HSE predicts that tetramanganese nitride (Mn4N) in Pm-3m (remark: doubtful) has a unit cell volume of 67.68 Å³ and a number of formula units Z of 1.

SOGGA gives Ir3 W1 in Pm-3m a volume of the unit cell of 56.97 Å³, a number of formula units Z of 1 and a volume per atom of 14.24 Å³.

r²SCAN gives Co2 In1 Ta2 in P4/mbm a conventional cell volume (10 atoms) of 153.2 Å³ and a volume per atom of 15.32 Å³.

r2SCAN+U predicts that O6 Pb1 Rb4 Ti1 in C2/m has a unit cell volume of 913.0 Å³ and a number of formula units Z of 4.

HSE predicts that Co1 Cu3 in Pmmm has a volume of the unit cell of 48.33 Å³ and a number of atoms in the cell of 4.

rigid-ion Morse (force field) gives GeSiO4 in I41md a unit cell volume (24 atoms) of 213.5 Å³.

GGA-PBEsol predicts that Ge2 S1 Sc2 Te4 in Cm has a unit cell volume of 480.3 Å³ and a number of formula units Z of 2.

GGA-PBEsol gives Fe1 La2 Ni1 O6 in R-3 a unit cell volume (hexagonal axes, 30 atoms) of 334.8 Å³.

r²SCAN gives Cu3 Pt1 Y4 in Pmm2 a unit-cell volume of 174.1 Å³ and a number of formula units Z of 1.

r2SCAN+rVV10 gives wolframite-type magnesium molybdate a volume of the unit cell (12 atoms) of 129.4 Å³ and a volume per atom of 10.78 Å³.

GGA-PBEsol predicts that Ag1 Au5 Cu1 Pd1 in C2/c (remark: doubtful: it relaxed to a cell whose proportions differ from the given one's by over 8%) has a cell volume V (Z = 4) of 510.4 Å³.

r2SCAN+U+rVV10 gives Ag2 Mn1 O6 Te1 in P6_322 a conventional cell volume (Z = 2) of 250.2 Å³ and a volume per atom of 12.51 Å³.

PET-MAD-S 1.6 (machine-learned potential) predicts that vacancy-ordered double perovskite cesium tellurium bromide has a unit cell volume (Z = 4) of 1349 Å³ and a volume per atom of 37.47 Å³.

HSE06+D3 gives Ag6 Mo10 O33 in P-1 a unit cell volume (49 atoms) of 645.8 Å³ and a volume per atom of 13.18 Å³.

LDA predicts that InAlN2 in P3m1 has a volume of the conventional unit cell of 50.66 Å³ and a number of formula units Z of 1.

r²SCAN gives Bi1 Lu1 O6 Ti2 in P4/mmm a unit cell volume (10 atoms) of 118.9 Å³.

r²SCAN gives Ag1 I6 In2 Y1 in R3 a cell volume (hexagonal axes) of 1246 Å³ and a number of formula units Z of 3.

MACE-MPA-0 (machine-learned potential) gives TiPtSi2 in Pmn21 a volume of the conventional unit cell (Z = 2) of 114.7 Å³.

r²SCAN predicts that SrZnAg in P-6m2 has a volume of the conventional unit cell of 78.18 Å³ and a number of formula units Z of 1.

r2SCAN+rVV10 gives Au3 Bi2 Na1 Rb2 in P2/m a conventional cell volume of 484.0 Å³, a number of formula units Z of 2 and a volume per atom of 30.25 Å³.

PET-OMAD-S (machine-learned potential) gives B1 Ga1 P2 in P3m1 a cell volume V (4 atoms) of 62.05 Å³ and a volume per atom of 15.51 Å³.

PET-OMat-S (machine-learned potential) predicts that NbNiCu2 in F-43m has a volume of the conventional unit cell (16 atoms) of 211.3 Å³.

SevenNet-0 (machine-learned potential) gives Cu4 Ge1 Mg2 S6 Se2 Si1 in Cm a unit cell volume of 644.7 Å³ and a number of formula units Z of 2.

MACE-MPA-0 (machine-learned potential) gives Mg1 O3 Zn2 in Cmc2_1 a volume of the unit cell of 295.2 Å³ and a number of formula units Z of 4.